Computed values

half-Heusler ZrPtSn by r²SCAN, for one domain at 0 K => absolute c-axis piezoelectric strain coefficient d33 0.0 pC/N